Computed values

crystal  symmetry  method  remark  result  observed
hexagonal CuCaSi  P-6m2  anisotropic Eliashberg theory in r2SCAN  -  r2SCAN superconducting critical temperature from the anisotropic Eliashberg equations 0.1 K  -
AlPO4  C2221  r2SCAN+rVV10  -  E_form -2.87 eV per atom  AlPO4 (phase not stated): formation enthalpy = -1733.8 kJ/mol (single crystal, 298 K)
spinel ZnIn2O4  Fd-3m  PBEsol  without LO-TO splitting  highest-frequency Γ mode without LO–TO splitting 575 1/cm  -
cubic lanthanum(III) iodide (LaI3)  Fm-3m  PET-OMAD-S (machine-learned potential)  -  volume per atom 34.1 Å³/atom  -